Computed values

* TiFeNi$_6$ in P4/mmm, tetragonal, double counting: fixed, kelvin: 600: r2SCAN+DMFT at 600 K with a fixed double counting, paramagnetic band gap of the paramagnetic state from DMFT 0.0 eV, maximum persistent local magnetic moment along one axis in the paramagnetic state (DMFT) 2.63 μ_B, largest equal-time local moment along one axis in DMFT 2.83 μ_B